First-principles data

Q: What does r2SCAN+rVV10 give for Tl2Hg2UI6 (space group C2/m)?
A: The ΔE to next VB (same spin) is 0.06 eV.

Q: What does r²SCAN give for Sc$_{4}$SnS$_{2}$ (space group Cmcm, orthorhombic)?
A: The 11 component of the elastic stiffness tensor in Voigt notation is 131 GPa, the 12 component of the elastic stiffness tensor in Voigt notation is 76.6 GPa, the 13 component of the elastic stiffness tensor in Voigt notation is 54.6 GPa, the 22 component of the elastic stiffness tensor in Voigt notation is 120 GPa, the 23 component of the elastic stiffness tensor in Voigt notation is 70.0 GPa and the 33 component of the elastic stiffness tensor in Voigt notation is 150 GPa.

Q: What does r2SCAN+U give for ZnCo$_{3}$O$_{7}$ (space group R$\bar{3}$, rhombohedral)?
A: The density of states effective mass for electrons is 8.7 m_0, the effective density of states in the conduction band at room temperature is 6.4e+20 per cm³, the E(next same-spin CB) − E(lowest CB) is 0.16 eV, the effective mass (holes) is 6.8 m_0, the m$_{dh}$* is 9.4 m_0 and the effective density of states at the valence band edge at room temperature is 7.2e+20 per cm³.

Task: estimate the r²SCAN result for Sr$_{2}$Pt$_{3}$O$_{8}$ (space group R$\bar{3}$m, rhombohedral) (absolute temperature 600 K).
Answer: upper cut-off frequency enclosing 50% of the integrated spectral thermal conductivity κ(ω) 62 cm-1 and upper cut-off frequency enclosing 90% of the integrated spectral thermal conductivity κ(ω) 194 cm-1

Q: What does r²SCAN give for Fe$_{4}$P$_{3}$ (space group C2/m, monoclinic)?
A: The shear elastic modulus is 99.5 GPa, the Young's modulus E is 249 GPa, the Poisson ratio is 0.25, the ρ$_{calc}$ is 6.42 g cm⁻³, the bulk modulus B is 164 GPa and the universal anisotropy is 0.49.

Q: What does r²SCAN give for MnFeIrGa (space group F$\bar{4}$3m, cubic)?
A: The magnetization is 1.50 T and the Fermi-level spin polarization is -59 %.

Task: estimate the r2SCAN with HSE06 band edges result for B on Al's site in PKU-5 (Al4B6O15) (site 3a at 0 0 0).
Answer: ε(+/0) − E$_{v}$ 1.74 eV, donor ionization energy (+/0) 6.02 eV, acceptor ionization energy (0/-) 5.92 eV, E$_{c}$ − ε(0/-) 1.84 eV, ε(-/2-) − E$_{v}$ 6.67 eV and E$_{c}$ − ε(-/2-) 1.10 eV

Q: What does r2SCAN with HSE06 band edges give for $\mathrm{N_{O}}$ in TbBi$_{2}$O$_{4}$Br (space group P4/mmm, tetragonal) (at the chemical potential limit most favorable to the defect)?
A: The ΔE$_{f}$(q = +3) with the Fermi energy at the VBM is 0.25 eV, the ΔE$_{f}$(q = +2) with the Fermi energy at the VBM is 1.18 eV, the ΔE$_{f}$(q = 0) with the Fermi energy at the VBM is 3.41 eV and the ΔE$_{f}$(q = -1) with the Fermi energy at the VBM is 4.67 eV.